Calculated properties

BGe₅N₈ (P1), pair in the close arrangement by PBEsol+D3 (remark: doubtful: it includes the strain energy of another functional's geometry) => defect–defect interaction energy (negative if attractive) 0.257 eV